First-principles data

Calculations on Tl3AsSeS2 in Cm with DFT-LDA yield a conventional cell volume of 352.6 Å³, a number of formula units Z of 2 and a volume per atom of 25.19 Å³.